First-principles data

BaCr$_2$F$_7$ [#9]; r²SCAN; maximum local magnetic moment 3.01 μ_B; μ$_{0M}$ 0.00 T; E(lowest non-FM order) − E(FM) -8 meV per magnetic atom
vanadium dioxide(M1) [#14]; r2SCANh; maximum local magnetic moment 0.76 μ_B; μ$_{0M}$ 0.00 T; E(lowest non-FM order) − E(FM) -2 meV per magnetic atom
La2MnFeO6 [P-1]; r2SCAN+U; maximum local magnetic moment 3.93 μ_B; μ$_{0M}$ 0.38 T; E(lowest non-FM order) − E(FM) -84 meV per magnetic atom
TaNbS$_4$ [#187]; r2SCAN+rVV10; maximum local magnetic moment 0.42 μ_B; μ$_{0M}$ 0.00 T; magnitude of the spin polarization at the Fermi level 0.0 %; E(lowest non-FM order) − E(FM) -15 meV per magnetic atom
Be3Mn3S2O12 [Ia-3d]; r2SCAN+U; maximum local magnetic moment 4.23 μ_B; μ$_{0M}$ 0.00 T; E(lowest non-FM order) − E(FM) -9 meV per magnetic atom
Ni$_2$PdO$_3$ [#164]; r2SCAN+U; maximum local magnetic moment 1.63 μ_B; μ$_{0M}$ 0.00 T
CsMn$_2$FeSe$_4$ [#3]; r²SCAN (remark: the magnetic order is undecided); maximum local magnetic moment 4.09 μ_B; μ$_{0M}$ 0.22 T
strontium molybdate(IV) [#11]; r2SCAN+U; maximum local magnetic moment 1.06 μ_B; μ$_{0M}$ 0.00 T; E(lowest non-FM order) − E(FM) -113 meV per magnetic atom